Computed values

- BaSrTi<sub>2</sub>O<sub>6</sub> (P4/mmm, tetragonal): r2SCAN+rVV10 cell volume V (10 atoms) 122.9 Å³, volume per atom 12.29 Å³
- La<sub>8</sub>Ag<sub>2</sub>Al (C2/m, monoclinic): SevenNet-0 (machine-learned potential) volume of the conventional unit cell 712.6 Å³, number of formula units Z 2
- Co3PtSi4 (R3): DFT (PBE) unit cell volume (hexagonal axes) 283.9 Å³, number of formula units Z 3, volume per atom 11.83 Å³
- Si<sub>2</sub>O<sub>3</sub>F<sub>2</sub> (P321, trigonal): DFT (PBE) cell volume V 121.2 Å³, number of formula units Z 1, volume per atom 17.32 Å³
- In<sub>2</sub>NAs (Pmn2<sub>1</sub>, orthorhombic): PBE+D3(BJ) cell volume 173.4 Å³, number of atoms in the cell 8
- Ca<sub>4</sub>PdAu<sub>3</sub>Al<sub>4</sub>Ge<sub>4</sub> (R3m, rhombohedral): r2SCAN meta-GGA unit-cell volume (hexagonal axes) 1025 Å³, number of atoms in the cell 48, volume per atom 21.35 Å³
- antiperovskite Ca3SnO (Pm-3m): revPBE+D3(BJ) cell volume (Z = 1) 108.7 Å³
- SrPr2Lu2O7 (P21): r2SCAN meta-GGA conventional cell volume (24 atoms) 368.6 Å³, volume per atom 15.36 Å³
- RbScZnPo3 (Cmcm): r2SCAN+rVV10 unit cell volume 811.4 Å³, number of atoms in the cell 24
- K2CdGeTeSeS2 (Cm): r2SCANh unit cell volume 450.2 Å³, number of atoms in the cell 16
- BaSr<sub>2</sub>MgTe<sub>4</sub> (Imma, orthorhombic): r2SCAN meta-GGA cell volume V (Z = 4) 1174 Å³
- AuF3 (R-3m): DFT-LDA volume of the conventional unit cell (hexagonal axes) 210.4 Å³, number of atoms in the cell 12
- Al<sub>5</sub>AsSb<sub>4</sub> (R3m, rhombohedral): r2SCAN meta-GGA cell volume V (hexagonal axes) 843.6 Å³, number of atoms in the cell 30, volume per atom 28.12 Å³
- P4S3Cl2 (P21/m): r2SCAN+D4 cell volume 486.2 Å³, number of atoms in the cell 18
- CuAl<sub>3</sub> (C2/m, monoclinic): MACE-MPA-0 (machine-learned potential) conventional cell volume (8 atoms) 120.6 Å³
- SrNbIr (P4/nmm, tetragonal): DFT (PBEsol) volume of the conventional unit cell (Z = 2) 148.5 Å³
- Hg<sub>2</sub>SnSiAs<sub>4</sub> (I-4, tetragonal): r2SCAN meta-GGA unit cell volume (16 atoms) 420.0 Å³
- CsGaSe<sub>3</sub> (P2<sub>1</sub>/c, monoclinic): DFT (PBE) unit-cell volume (20 atoms) 712.2 Å³
- Cu<sub>6</sub>PbWS<sub>8</sub> (F-43m, cubic): SG4 volume of the conventional unit cell 1259 Å³, number of atoms in the cell 64
- CuCrO(AsO<sub>4</sub>) (C2/c, monoclinic): r2SCAN meta-GGA unit cell volume (32 atoms) 356.8 Å³
- γ-H4NBr (P4/nmm): HSE06+D3 unit cell volume (12 atoms) 134.5 Å³
- Au<sub>2</sub>Hf<sub>2</sub>O<sub>5</sub> (P2<sub>1</sub>/c, monoclinic): r2SCAN meta-GGA cell volume 935.3 Å³, number of atoms in the cell 72, volume per atom 12.99 Å³
- K<sub>2</sub>MgGeS<sub>4</sub> (C2, monoclinic): HSE06 hybrid DFT unit-cell volume 427.3 Å³, number of formula units Z 2, volume per atom 26.71 Å³
- CoRhO<sub>2</sub>(OH)<sub>2</sub> (Pm, monoclinic): r2SCAN+rVV10 cell volume V 59.68 Å³, number of atoms in the cell 8, volume per atom 7.460 Å³
- Fr2BiP2 (Fmmm): r2SCAN meta-GGA cell volume (40 atoms) 1749 Å³
- PdPtGe (P6<sub>3</sub>mc, hexagonal): PET-OMat-S (machine-learned potential) conventional cell volume (Z = 2) 97.70 Å³, volume per atom 16.28 Å³
- CaGeF6 (R-3): r2SCAN meta-GGA unit cell volume (hexagonal axes) 344.2 Å³, number of atoms in the cell 24
- Hg<sub>4</sub>CdSe<sub>2</sub>Te<sub>3</sub> (Imm2, orthorhombic): r2SCAN meta-GGA volume of the unit cell (20 atoms) 658.6 Å³
- Zn<sub>2</sub>SnSiP<sub>4</sub> (I-4, tetragonal): DFT-LDA volume of the unit cell (16 atoms) 321.9 Å³
- SrNiSi<sub>3</sub> (Fmm2, orthorhombic): MACE-MPA-0 (machine-learned potential) unit cell volume (20 atoms) 349.1 Å³
- Cu<sub>3</sub>Au<sub>2</sub>Ga<sub>2</sub> (C2/m, monoclinic): r2SCAN meta-GGA cell volume 199.9 Å³, number of formula units Z 2
- NaS (P-1, triclinic): PET-OMat-S+D3(BJ) (machine-learned potential) volume of the unit cell 92.25 Å³, number of atoms in the cell 4